First-principles data

| formula | symmetry | functional | result |
|---|---|---|---|
| NbBa2O4 | I4/mmm | PBEsol | volume of the conventional unit cell 219.7 Å³; number of formula units Z 2; volume per atom 15.69 Å³ |
| C8H10S4 | P21 | rVV10 | unit cell volume (Z = 2) 495.8 Å³ |
| Sc2C3N6 | C2/m | PET-OMAD-S (machine-learned potential) | volume of the unit cell 236.6 Å³; number of formula units Z 2 |
| VCrI6 | Fdd2 | r2SCAN+rVV10 | conventional cell volume 2204 Å³; number of atoms in the cell 64 |
| AlHg2AgSe4 | I-42m | r2SCAN+rVV10 | unit-cell volume 424.8 Å³; number of formula units Z 2 |
| chalcopyrite ZnGeAs2 | - | PBEsol | unit cell volume 357.7 Å³; number of atoms in the cell 16 |
| Cu2Ti5O11 | P-1 | r2SCAN | cell volume 465.8 Å³; number of atoms in the cell 36 |
| FeMn2CrTi2 | C2/m | PBEsol | conventional cell volume 148.4 Å³; number of formula units Z 2; volume per atom 12.37 Å³ |
| RhCuO2 | P63/mmc | r2SCAN | unit cell volume (8 atoms) 94.02 Å³ |
| rucklidgeite (PbBi2Te4) | R-3m | r2SCAN+rVV10 | volume of the unit cell (hexagonal axes, 21 atoms) 727.0 Å³ |
| RuZrCl6 | P31m | vdW-DF2 | cell volume 203.8 Å³; number of atoms in the cell 8 |
| Li2SbNbS6 | R-3 | PBEsol | conventional cell volume (hexagonal axes) 579.5 Å³; number of atoms in the cell 30; volume per atom 19.32 Å³ |
| CsAgFeF6 | P41 | r2SCAN+rVV10 | conventional cell volume (36 atoms) 596.9 Å³ |
| Ti3Zn2O8 | P63mc | r2SCANh | cell volume V 281.1 Å³; number of formula units Z 2; volume per atom 10.81 Å³ |
| Sc5Sb4Te | Immm | PBEsol | cell volume (Z = 2) 490.1 Å³ |
| GeBi2Sb2Se7 | P3m1 | rVV10 | unit-cell volume (12 atoms) 337.7 Å³; volume per atom 28.14 Å³ |
| L12 InPt3 | Pm-3m | MACE-MPA-0 (machine-learned potential) | unit cell volume 66.74 Å³; number of formula units Z 1 |
| Ca4P2IBr | P2/m | PBEsol | unit cell volume 220.7 Å³; number of atoms in the cell 8 |
| SnK2O2 | P212121 | r2SCAN+rVV10 | volume of the unit cell (20 atoms) 423.0 Å³ |
| HgIn2Te4 | I-42m | SCAN | unit cell volume (14 atoms) 494.1 Å³ |
| URbO3Cl | P21/m | MACE-MPA-0 (machine-learned potential) | unit cell volume 272.2 Å³; number of formula units Z 2; volume per atom 22.69 Å³ |
| Zr15Ge6C10 | P-3m1 | r2SCAN | cell volume (Z = 1) 484.5 Å³; volume per atom 15.63 Å³ |
| NaLaZn3CdP4 | Pm | PET-MAD-S 1.6 (machine-learned potential) | volume of the conventional unit cell 204.3 Å³; number of atoms in the cell 10; volume per atom 20.43 Å³ |
| CdSe | Cmc21 | PBEsol | unit cell volume (8 atoms) 226.0 Å³ |
| Sc2MoO6 | P321 | r2SCAN+rVV10 | unit cell volume (27 atoms) 311.0 Å³ |
| IrCu2Te6 | P-31m | SevenNet-0 (machine-learned potential) | volume of the unit cell 219.2 Å³; number of atoms in the cell 9; volume per atom 24.36 Å³ |
| GeTiO3 | R-3 | LDA | conventional cell volume (hexagonal axes) 394.3 Å³; number of atoms in the cell 30 |
| Ni3Cu5 | P2/m | PBE | cell volume V 91.96 Å³; number of atoms in the cell 8 |
| AlB2-type NbB2 | - | r2SCAN | volume of the unit cell 27.69 Å³; number of formula units Z 1 |
| AlGa2ZnIr2Ti3 | Amm2 | HSE06 | unit-cell volume 270.0 Å³; number of formula units Z 2; volume per atom 15.00 Å³ |
| cubic GaFeMn2 | - | MACE-MPA-0 (machine-learned potential) | cell volume V 196.0 Å³; number of formula units Z 4 |
| ZrSi2N4 | Pm | PET-OMAD-S (machine-learned potential) | unit cell volume (14 atoms) 169.4 Å³; volume per atom 12.10 Å³ |